{"compound": "Hf3VC4", "space_group": "Pm-3m", "method": "LAK", "atomic volume [Å^3/atom]": 11.9}